Calculated properties

PBE predicts that Gd4Pt3Sb2 (Amm2) has a unit-cell volume (18 atoms) of 441.4 Å³.
SevenNet-l3i5 (machine-learned potential) predicts that BiLiF₄ (#141) has a unit-cell volume of 325.6 Å³ and a number of atoms in the cell of 24.